Simulation summary

- amorphous C58H42 at 1.526 g/cm³: r2SCAN+rVV10 (remark: a learned potential made the glass) vibrational entropy at 300 K 0.791 k_B per atom, zero-point energy 223 meV/atom
- monoclinic Bi6IrRh in C2/m, no. 12: r2SCAN+rVV10 energy above hull 0.0 meV/atom, cohesive energy 3.70 eV/atom, states at Fermi level 0.05 per eV per atom, unenhanced Sommerfeld coefficient 0.88 mJ/(mol K²), density 11.38 g/cm³, formation energy with spin-orbit coupling -0.050 eV/atom